DFT results

HSE06 hybrid DFT gives La2TeO5 [P21/c] a calculated E_g (direct) of 4.09 eV, a calculated electronic band gap E_g with SOC included of 3.98 eV and a calculated lowest direct bandgap including spin-orbit interaction of 4.06 eV.
rev-vdW-DF2 gives an atomically thin sheet of ordered In0.5Ga0.5S [Cm] (3L) a cleavage energy E_cl of 0.43 J m-2.
rVV10 gives an atomically thin sheet of CaPS3 [R-3] (4L) a cleavage energy E_cl of 0.30 J m-2.
r2SCAN meta-GGA gives Yb2IrIn8 [P4/mmm] an Yb 5d electron count per atom (filled states) of 2.2, an occupied Yb 5d band center relative to the Fermi level of -3.05 eV, an Yb 4f electron count per atom (filled states) of 13.7, an occupied Yb 4f band center relative to the Fermi level of -0.47 eV, an Ir 5d electron count per atom (filled states) of 8.2 and an occupied Ir 5d band center relative to the Fermi level of -2.62 eV.
r²SCAN+rVV10 gives In2FeS4 [I-42m] (600 K) a percentage ratio of third-order to harmonic forces under classical thermal sampling of 27, a 4ph percentage of the scattering rate of heat-carrying modes of 20 and a percentage contribution of tunneling to thermal conductivity of 4.
r²SCAN+rVV10 predicts that spinel CdY2Se4 (600 K) has a median MFP of heat-carrying phonons of 45 nm, a median group velocity of heat-carrying phonons of 2.0 km/s and a median relaxation time of heat-carrying phonons of 20 ps.
r2SCAN meta-GGA predicts that BiSnPt2 [Pmmn] has an ε″ (interband, 3 eV) of 10 and an ε″ (interband, 5 eV) of 7.6.
r2SCAN meta-GGA gives BiZn2O6P [Pnma] a hole eff. mass (b direction) of 0.61 m_0, a hole effective mass along the c axis of 3.4 m_0 and an effective mass of holes in the a direction of 5.6 m_0.
r2SCAN meta-GGA predicts that NiPdGe [P4/nmm] (under biaxial strain of -1.5% in the (110) plane) has a volume of 13.3 A^3/atom.
DFT (PBEsol) predicts that a Sc7Y3O14(31-2) slab [Cm] has a surface energy γ of 1.19 J m-2.
r2SCAN meta-GGA predicts that AuSr2Ge [P21/m] has a minimum Au–Ge interatomic distance of 2.73 Å and a minimum Sr–Au interatomic distance of 3.19 Å.
r²SCAN+rVV10 shifted to the HSE06 gap predicts that Pu2YRb3Te6 [C2/m] has a static refractive index n(0) of 2.35, an electronic contribution to the dielectric constant of 5.53, a n(589 nm) of 2.57, a birefringence Δn at long wavelengths of 0.194, a 589 nm birefringence of 0.347 and an energy at which direct absorption first reaches 1 per micrometre of 2.28 eV.
r²SCAN+rVV10 predicts that SnSiS3 [P21/c] has a calculated energy gap of 2.03 eV.
r2SCAN meta-GGA predicts that LaNa2SbS4 [Imma] has a S 3p electron count per atom (filled states) of 4.9 and a DOS-weighted average of E − E_VBM over occupied S 3p states of -2.14 eV.
r²SCAN+U gives LiTiSi2O6 [C2/c] an EFG tensor eigenvalue V_zz for Li of -0.151 ×10²¹ V/m², an asymmetry parameter of the electric field gradient at Li of 0.08, a Li quadrupolar coupling constant C_Q (absolute value) of 0.146 MHz, a highest Li NQR frequency of 0.073 MHz, an EFG tensor eigenvalue V_zz for Ti of 8.29 ×10²¹ V/m² and an asymmetry parameter of the electric field gradient at Ti of 0.31.
r²SCAN+SOC gives BiCsSSe [R3m] (ε_biax = +1.6% in the (0001) plane, all other strains zero) a calculated E_g^dir of 1.307 eV.